With r²SCAN, we obtain for CRh3Sr in No. 221 a mean Bader basin volume (Sr) of 14.6 Å³, a mean Bader basin volume (Rh) of 17.2 Å³ and a mean Bader basin volume (C) of 8.3 Å³.